Computed values

Crystal  Space group  Method  Result
tetragonal AcZn2PAs4  I-42m  PET-OMat-S (machine-learned potential)  volume of the unit cell (Z = 2) 384.5 Å³
hexagonal BaC6  P63/mmc  r2SCAN+rVV10  cell volume V 170.0 Å³; number of formula units Z 2
MnNiSb  P63/mmc  r²SCAN  volume of the unit cell (6 atoms) 93.24 Å³
tetragonal CuIn5Te8  P-42m  r2SCAN+rVV10  cell volume 477.8 Å³; number of formula units Z 1
monoclinic BeMnSiO4  P21  r2SCAN+U  conventional cell volume 151.8 Å³; number of atoms in the cell 14
monoclinic CsCl2  C2/m  r²SCAN  volume of the unit cell (Z = 4) 470.9 Å³
tetragonal Ag2CuAl2  I4/mmm  HSE06  cell volume 158.3 Å³; number of atoms in the cell 10
rhombohedral AuSn  R-3m  MS1  unit cell volume (hexagonal axes, 6 atoms) 133.4 Å³
monoclinic Na2Ca3Sb4  P21/c  r2SCAN+rVV10  cell volume (18 atoms) 542.5 Å³; volume per atom 30.14 Å³
Ag5Pb2O6  P-31m  r²SCAN  volume of the conventional unit cell (Z = 1) 198.1 Å³
tetragonal SrLa2MnAl2O9  I4/mmm  HSE06  unit cell volume (60 atoms) 649.2 Å³
tetragonal cadmium sulfate (CdSO4)  I-4  PET-OMAD-S (machine-learned potential)  cell volume V (Z = 2) 213.9 Å³
Te3MoO12  P4/m  r²SCAN  unit-cell volume (Z = 1) 204.9 Å³
HgSe  R3m  PBEsol  volume of the conventional unit cell (hexagonal axes) 522.7 Å³; number of formula units Z 9
triclinic Na11HgMo4F22  P1  r2SCAN+U  unit cell volume (Z = 1) 557.1 Å³
cubic IrSi2  Fm-3m  r²SCAN  unit-cell volume 182.9 Å³; number of atoms in the cell 12
trigonal In4Al2P5As  P3m1  PBEsol  unit cell volume (12 atoms) 289.1 Å³; volume per atom 24.09 Å³
orthorhombic Pb4Si4Ge3C5  Imm2  PET-MAD-S 1.6 (machine-learned potential)  unit cell volume (32 atoms) 606.5 Å³
tetragonal indium bismuthide (InBi)  P4/nmm  LDA  unit-cell volume 116.7 Å³; number of formula units Z 2; volume per atom 29.18 Å³
tetragonal Mg2HgCdSe4  I-42m  r2SCAN+rVV10  unit cell volume (16 atoms) 436.3 Å³; volume per atom 27.27 Å³
tetragonal V3Pd  P4/nmm  r²SCAN  volume of the unit cell (8 atoms) 110.9 Å³
tetragonal Fe3Si4  I4/mmm  PBEsol  unit-cell volume 151.1 Å³; number of atoms in the cell 14
Co2OSeI2  P4mm  PBE  unit cell volume 133.7 Å³; number of atoms in the cell 6
rhombohedral NiZr(BO3)2  R-3  PBE  unit cell volume (hexagonal axes, 30 atoms) 299.1 Å³
monoclinic sodium dithiophosphate (Na3PO2S2)  Cm  r2SCAN+rVV10  unit cell volume (Z = 2) 291.5 Å³
tetragonal Ti4AlN4  I4/m  PBEsol  cell volume V 182.0 Å³; number of atoms in the cell 18
tetragonal lutetium oxyfluoride (LuOF)  P4/nmm  r²SCAN  unit cell volume 78.18 Å³; number of atoms in the cell 6; volume per atom 13.03 Å³
monoclinic InBAlN3  Cm  PET-OMAD-S (machine-learned potential)  volume of the unit cell (Z = 4) 255.1 Å³
triclinic MgZn2In9As3Se12  P1  r2SCAN+rVV10  cell volume (27 atoms) 795.4 Å³
CoNiSnSb  Pmma  PBEsol  conventional cell volume 132.3 Å³; number of formula units Z 2
Pb4SeS3  R-3m  r2SCAN+rVV10  volume of the conventional unit cell (hexagonal axes) 645.4 Å³; number of atoms in the cell 24; volume per atom 26.89 Å³
hexagonal CsKHg2F6  P63/mmc  r²SCAN  unit cell volume 395.0 Å³; number of atoms in the cell 20; volume per atom 19.75 Å³